Simulation summary

## Bi2 Ca1 Pb1 in P4/mmm, no. 123
BLYP results
cell volume: 136.2 Å³
number of formula units Z: 1
volume per atom: 34.05 Å³

## CsAgTe in P-6m2
r2SCAN results
cell volume: 113.5 Å³
number of atoms in the cell: 3

## NbV3O10 in Pm
MACE-MPA-0+D3(BJ) (machine-learned potential) results
cell volume (Z = 1): 185.7 Å³
volume per atom: 13.26 Å³

## magnesium metastannate in C2/m, no. 12
PBEsol results
cell volume: 236.9 Å³
number of formula units Z: 4

## Cd1 Cu1 O2 in P4/mmm, no. 123
r²SCAN+U results
cell volume: 45.92 Å³
number of atoms in the cell: 4

## S8 Sn3 Zr1 in P2/m, no. 10
PBE+D3(BJ) results
cell volume: 268.4 Å³
number of formula units Z: 1
volume per atom: 22.37 Å³

## C3 Sc3 Y1 in R3c, no. 161
r2SCAN results
cell volume (hexagonal axes): 606.1 Å³
number of formula units Z: 6

## C7H7NO2S4 in P21/c
HSE06+D3 results
cell volume: 1025 Å³
number of formula units Z: 4
volume per atom: 12.20 Å³

## tantalum disulfide in Fmm2, no. 42
rVV10 results
cell volume (12 atoms): 242.6 Å³

## MgCdZn2S4 in P3m1
PET-OMat-S (machine-learned potential) results
cell volume: 179.0 Å³
number of formula units Z: 1

## PrP5 in P21/m
r2SCAN results
cell volume: 263.0 Å³
number of formula units Z: 2

## ordered K0.75Na0.25Ge in Cmcm, no. 63
r2SCAN results
cell volume: 984.3 Å³
number of atoms in the cell: 32

## InGa2AlP4 in Cm
PBEsol results
cell volume (16 atoms): 342.9 Å³

## silica in R32, no. 155
PBE+D3 results
cell volume (hexagonal axes): 432.8 Å³
number of formula units Z: 9
volume per atom: 16.03 Å³

## iron tetranitride in P-1, no. 2
vdW-DF results
cell volume (Z = 1): 39.60 Å³
volume per atom: 7.920 Å³

## Cd1 In2 P4 Si1 in I-42m, no. 121
LDA results
cell volume (Z = 2): 362.5 Å³
volume per atom: 22.66 Å³

## Ag3 Al1 B8 in P6/mmm, no. 191
LDA results
cell volume: 114.5 Å³
number of atoms in the cell: 12

## Ge1 Mo1 Zr1 in Pnma, no. 62
r2SCAN results
cell volume (12 atoms): 209.6 Å³

## La3 Si8 Th1 in P6/mmm, no. 191
r2SCAN results
cell volume: 256.2 Å³
number of formula units Z: 1
volume per atom: 21.35 Å³

## ordered Cd0.75Hg0.25Te in Amm2, no. 38
PBEsol results
cell volume: 548.9 Å³
number of atoms in the cell: 16

## Au9 Mn1 Nb2 in P4/mmm, no. 123
r2SCAN results
remark: doubtful
cell volume (Z = 1): 213.1 Å³
volume per atom: 17.76 Å³

## ordered Sn0.25Ge0.125Si0.625 in Cmm2, no. 35
PET-OMAD-S (machine-learned potential) results
cell volume (16 atoms): 376.4 Å³

## C26H32B2N2P2 in P-1, no. 2
r²SCAN+rVV10 results
cell volume: 613.8 Å³
number of atoms in the cell: 64
volume per atom: 9.590 Å³

## Al4 Co1 Cu2 Ni1 Pt2 in Cm, no. 8
HISS+SOC results
remark: doubtful: the cells may be in different spin or electronic states, so their differences needn't come from the stated change
cell volume (20 atoms): 292.0 Å³

## Al1 Ni1 in P4/mmm, no. 123
MACE-MPA-0 (machine-learned potential) results
cell volume (Z = 1): 24.00 Å³
volume per atom: 12.00 Å³

## C15 TiCo2
LDA results
cell volume: 272.8 Å³
number of formula units Z: 8

## Li1 O6 Sb1 Sc2 in P21/c, no. 14
r2SCAN results
cell volume (20 atoms): 221.0 Å³
volume per atom: 11.05 Å³

## tantalum hemicarbide in P-31m, no. 162
LAK results
cell volume: 127.3 Å³
number of formula units Z: 3

## Ta2NiS5 in Cmcm
revPBE results
remark: it relaxed far from the starting structure
cell volume (Z = 4): 915.5 Å³

## B2 TiRu in Pm-3m
PET-OMat-S (machine-learned potential) results
cell volume: 29.24 Å³
number of formula units Z: 1
volume per atom: 14.62 Å³

## Fe4 S3 in P63, no. 173
r²SCAN+rVV10 results
cell volume (Z = 2): 240.1 Å³

## Hg1 Mg5 Se4 Te2 in P3m1, no. 156
SevenNet-0 (machine-learned potential) results
cell volume (Z = 1): 358.6 Å³